{"compound": "SnHgAg2Te2S2", "space_group": "C2, monoclinic", "system": "negative charge carriers (e⁻)", "method": "HSE06 with spin–orbit coupling", "maximum power factor per unit relaxation time (PF/τ) at 300 K [×10¹⁰ W/(m K² s)]": 1.5, "maximum power factor per unit relaxation time (PF/τ) at 600 K [×10¹⁰ W/(m K² s)]": 6.9, "maximum power factor per unit relaxation time (PF/τ) at 900 K [×10¹⁰ W/(m K² s)]": 16}
{"compound": "m-zirconium oxide", "system": "Va_O-Sr_Zr pair", "method": "PBE0", "ε(0/1-) − E_v [eV]": 4.69, "ε(1-/2-) − E_v [eV]": 5.21}
{"compound": "Fe2MgCsI8", "space_group": "P1, triclinic", "method": "r2SCAN+U+rVV10", "EFG tensor eigenvalue V_zz for Cs [×10²¹ V/m²]": 1.40, "η of the EFG at Cs": 0.17, "Cs quadrupolar coupling constant C_Q (absolute value) [MHz]": 0.116, "highest Cs NQR frequency [MHz]": 0.025, "EFG tensor eigenvalue V_zz for Mg [×10²¹ V/m²]": 0.31, "η of the EFG at Mg": 0.26}
{"compound": "Sn2Pb3Se5", "space_group": "I4/mmm, tetragonal", "method": "HSE06 hybrid DFT", "remark": "doubtful: the gap is so narrow that the bands may be crossed or inverted", "theoretical direct band gap [eV]": 0.137}
{"compound": "Ca2Au3In4", "space_group": "Pnma", "method": "r2SCAN meta-GGA", "N(E_F) [per eV per atom]": 0.40}
{"compound": "ordered Ga1.5Al0.5NAs", "space_group": "Cm, monoclinic", "method": "PET-MAD-S 1.6 (machine-learned potential)", "volume per atom [Å3/atom]": 16}
{"compound": "VMg2BiO6", "space_group": "Pnma, orthorhombic", "method": "HSEsol", "theoretical E_g^dir [eV]": 4.60}
{"compound": "HfFeSbO6", "space_group": "P4_2nm, tetragonal", "method": "r2SCAN+U", "highest spin moment in any atom-centred sphere [μ_B]": 4.06, "energy of the most stable non-altermagnetic spin configuration with respect to the most stable altermagnetic one [meV per magnetic atom]": -6.4}
{"compound": "manganese tris(metaphosphate)", "space_group": "P-1, triclinic", "method": "r2SCAN+U", "[1−10] hole mass [m0]": 22}
{"compound": "Bi3Se4", "space_group": "R-3m, rhombohedral", "system": "for T = 300 K", "method": "r2SCAN+rVV10", "remark": "metallic, and in good metals electrons carry most of the heat; the lattice part leaves out scattering by electrons, so may be too high", "PBEsol+SOC carrier thermal conductivity LσT at 300 K [W m-1 K-1]": 8.2, "lattice thermal conductivity along the a axis [W m-1 K-1]": 1.3, "κ_L,b [W m-1 K-1]": 1.3, "κ_L along c [W m-1 K-1]": 0.77}
{"compound": "V3W3Sn2", "space_group": "R32", "method": "r2SCAN meta-GGA", "Bader partial charge averaged over V sites [e]": 0.78, "Bader partial charge averaged over W sites [e]": -0.41, "Bader partial charge averaged over Sn sites [e]": -0.55}
{"compound": "KSbO3", "space_group": "Fd-3m", "method": "HSE06 hybrid DFT", "theoretical E_g^dir [eV]": 3.42, "theoretical E_gap with SO coupling [eV]": 3.15, "theoretical smallest same-k valence-to-conduction gap with SOC [eV]": 3.41}